formula, space group, theory, result
Sn3Ge4C, P3m1, GGA-PBE, unit cell volume (Z = 1) 198.7 Å³
AlPO4 (aluminium orthophosphate), No. 82, GGA-PBEsol, unit cell volume (Z = 2) 187.1 Å³
In4PbGe3Te4, No. 6, rVV10, unit cell volume (12 atoms) 413.5 Å³
RbCaH3 (rubidium calcium hydride), No. 221, GGA-PBEsol, unit cell volume 89.47 Å³; number of atoms in the cell 5
Ac3MoN5, I4/mcm, r2SCAN meta-GGA, unit cell volume (36 atoms) 619.6 Å³; volume per atom 17.21 Å³
intermetallic Al2Ir, No. 141, GGA-PBEsol, unit cell volume 185.2 Å³; number of atoms in the cell 12
YAgSSe, No. 166, optB88-vdW, "unit cell volume (hexagonal axes, Z = 6) 566.5 Å³; volume per atom 23.60 Å³"
WSiAs, No. 129, GGA-PBEsol, unit cell volume 91.17 Å³; number of formula units Z 2
NaLi2PuBr6, R3, r2SCAN+rVV10, unit cell volume (hexagonal axes) 826.8 Å³; number of atoms in the cell 30
LaPdP, F-43m, PET-OMat-S (machine-learned potential), unit cell volume 277.4 Å³; number of atoms in the cell 12; volume per atom 23.12 Å³
Ba2CaIrO6, Fm-3m, r2SCAN meta-GGA, unit cell volume (Z = 4) 586.4 Å³
K2PbSnCl6 (potassium lead tin chloride), No. 123, r2SCAN+rVV10, unit cell volume 342.2 Å³; number of atoms in the cell 10
PtGe, P213, GGA-PBEsol, unit cell volume 128.5 Å³; number of formula units Z 4
Mn5AlGe2B, No. 63, r2SCAN meta-GGA, unit cell volume (36 atoms) 452.9 Å³
Ag2In2SSe3, No. 5, r2SCAN meta-GGA, unit cell volume (16 atoms) 433.6 Å³
TlGa3Al2Sb6, P3m1, GGA-PBEsol, unit cell volume (12 atoms) 360.3 Å³; volume per atom 30.02 Å³